Calculated properties

Within LDA, LuGe in Cmcm is found to have a DOS near E_F (about ±0.2 eV) of 0.431 states/eV per atom and an average Fermi velocity of 5.231 10⁵ m/s.

Within HSE06, Pd2Co2GeSi in P4mm is found to have a DOS near E_F (about ±0.2 eV) of 0.367 states/eV per atom, a spin polarization ratio near the Fermi energy of -0.94 % and a max. atomic spin moment m_s of 2.215 μ_B.

Within AM05, V2CuSi in P4/mmm is found to have a DOS near E_F (about ±0.2 eV) of 0.558 states/eV per atom.

WGe in P213 was studied in HSE12, where its DOS near E_F (about ±0.2 eV) equals 0.410 states/eV per atom.

Within LDA, the (110) surface of CaScHf2N4 in Imma (4.6 Å film) is found to have a DOS near E_F (about ±0.2 eV) of 0.449 states/eV per atom.

Hf3SiC in Pm-3m was studied in OFR2, where its DOS near E_F (about ±0.2 eV) equals 0.730 states/eV per atom.

Mo3W4Nb2 in P-3m1 was studied in BLYP, where its DOS near E_F (about ±0.2 eV) equals 0.531 states/eV per atom.

NbMoRuPt in Ama2 was studied in r2SCAN, where its DOS near E_F (about ±0.2 eV) equals 0.895 states/eV per atom.

PdPt3 in I4/mmm ((001) plane strained biaxially by +3%, remaining dimensions unchanged) was studied in r2SCAN, where its DOS near E_F (about ±0.2 eV) equals 1.844 states/eV per atom, its average Fermi velocity equals 2.840 10⁵ m/s, its strain energy equals 40.33 meV per atom and its average in-plane stress (tensile positive) equals 12.94 GPa.

Sn2InAl2PtSr3 in Amm2 was studied in r2SCAN, where its DOS near E_F (about ±0.2 eV) equals 0.404 states/eV per atom.

AlPdBaSi2 in I-4m2 (lattice parameters set to CaPdAlSi2 values) was studied in r2SCAN, where its DOS near E_F (about ±0.2 eV) equals 0.240 states/eV per atom, its direction-averaged Drude plasma frequency equals 4.287 eV, its in-plane Drude plasma frequency equals 4.697 eV, its Drude plasma frequency for light polarized along c equals 3.319 eV, its orientation-averaged ρλ product equals 20.06 10⁻¹⁶ Ω m² and its resistivity–mean free path product in the basal plane equals 17.70 10⁻¹⁶ Ω m².

AlCaF6 in Fm-3m (-0.75% [111] uniaxial strain) was studied in TPSS, where its DOS near E_F (about ±0.2 eV) equals 1.416 states/eV per atom.